First-principles data

r2SCAN gives B4PtSc (Pbam) a mean Bader effective charge Q_B of Sc of 1.71 e, a mean Bader effective charge Q_B of Pt of -0.54 e and a mean Bader effective charge Q_B of B of -0.29 e.

r2SCAN gives GaScTi (P4/nmm) a magnetic polarization J of 0.17 T and a spin polarisation at the Fermi level of 0.0 %.

r²SCAN+rVV10 gives AlCrSe3 (Cmc21) a volume per atom of 22.4 Å³ per atom.

r2SCAN predicts that WMnIr2 (I4/mmm) has a mean Bader effective charge Q_B of W of 1.02 e, a mean Bader effective charge Q_B of Mn of 0.76 e and a mean Bader effective charge Q_B of Ir of -0.89 e.